Simulation summary

| Compound | Space group | System | Functional | Remark | Result | experiment |
|---|---|---|---|---|---|---|
| zirconium(IV) fluoride | P21/c | temperature: 600 K | DFT (r2SCAN) | - | lattice thermal conductivity (a) 2.6 W/(m K); lattice thermal conductivity (b) 2.5 W/(m K); lattice thermal conductivity (c) 2.2 W/(m K) | - |
| CeGaSe2 | P21/m | - | DFT (r2SCAN) | - | electrons per atom (filled shells, Se 4p) 4.5; band centre from the valence band top (filled shells, Se 4p) -3.03 eV | - |
| MgAu2F8 | C2/m | sheet, 1 layer | PET-MAD-S 1.6+D3(BJ) (machine-learned potential) | - | energy of formation -1.8 eV per atom | - |
| monoclinic hafnium(IV) oxide | - | O vacancy hopping, q=+2 | RPA+ on HSE06's orbitals | not checked against measurements | migration barrier (one hop, over the second shortest distance, 2.57 Å) 1.03 eV | - |
| zinc-blende GaP | F-43m | - | DFT (r2SCAN) | signs depend on the cell's orientation | piezoelectric stress coefficient (e14) -0.14 C/m² | piezoelectric coefficient e14 -0.1 C/m² (cubic) |
| lanthanum silver oxysulfide | P4/nmm | electron self-trapping | DFT (r2SCAN) | The perfect crystal gains by a distortion that a defect or a carrier set off in another calculation, so it is probably unstable at 0 K, and these numbers are for the undistorted form; no self-trapped carrier was found | trapping energy 0.00 eV | - |
| LiRaZr2F11 | I4/m | - | DFT (r2SCAN) | - | electrons per atom (filled shells, Zr 4d) 1.5; band centre from the valence band top (filled shells, Zr 4d) -2.87 eV; electrons per atom (filled shells, F 2p) 5.6; band centre from the valence band top (filled shells, F 2p) -1.50 eV | - |
| KSi2P3 | C2/c | substitutional As impurity at the Si site, Wyck. 8f, x/a = 0.22, y/b = 0.44, z/c = 0.63 | r²SCAN with HSE06 band edges | - | transition level above valence band (+1/0) 1.39 eV; transition level below conduction band (+1/0) 0.29 eV | - |
| Cr9Ru4 | R-3m | 99Ru Mössbauer spectroscopy | DFT (r2SCAN) | - | mean isomer shift against Ru metal 0.05 mm/s | - |
| Ag2AlBS4 | I-4 | - | DFT (r2SCAN) | - | rms displacement along one axis (Ag, 0 K) 5.3 pm; rms displacement along one axis (Ag, 300 K) 15.3 pm | - |
| MnPdO4 | P2/m | - | DFT (r2SCAN) | - | largest atomic moment 2.41 μB; magnetisation 0.00 T; lead of parallel spins over the best other order -18.7 meV per magnetic atom | - |
| titanium orthosilicate | Cmmm | 5 GPa | PET-OMAD-S (machine-learned potential) | - | volume 9 Å³ per atom | - |
| monoclinic SrIrO3 | - | - | DFT (r2SCAN) | - | volume 13 Å³ per atom | - |
| Pb2TiSnO6 | R3 | - | DD-r²SCANH with spin-orbit coupling | - | excess of the least direct gap over the band gap by DD-r2SCANH 0.01 eV | - |
| Sc3PdIn3Ge2 | P-62m | - | DFT (r2SCAN) | - | bulk modulus 92 GPa | - |
| WAlO4 | C2/m | - | HISS | - | computed band gap 2.9 eV | - |